Simulation summary

CaV<sub>2</sub>O<sub>5</sub> [#59] was studied in r²SCAN+U, where its vib. entropy (50 K) equals 5.6 J/(mol K), its vib. entropy (100 K) equals 28.8 J/(mol K), its vib. entropy (200 K) equals 88.0 J/(mol K), its vib. entropy (298 K) equals 140.0 J/(mol K), its vib. entropy (600 K) equals 256.8 J/(mol K) and its vib. entropy (1000 K) equals 352.8 J/(mol K).
Na2PtF6 [P321] was studied in DFT-r2SCAN, where its vib. entropy (50 K) equals 28.8 J/(mol K), its vib. entropy (100 K) equals 77.4 J/(mol K), its vib. entropy (200 K) equals 168.3 J/(mol K), its vib. entropy (298 K) equals 238.5 J/(mol K), its vib. entropy (600 K) equals 379.8 J/(mol K) and its vib. entropy (1000 K) equals 491.4 J/(mol K).